{"compound": "CdGeN2", "space_group": "I-42d", "system": "Er incorporated on the Cd sublattice, chemical potential limit: equilibrium with host decomposition phases", "method": "r²SCAN with HSE06 band edges", "defect formation energy ΔHD,q (q = +1, EF = EV) [eV]": -1.62, "defect formation energy ΔHD,q (q = 0, EF = EV) [eV]": 0.38}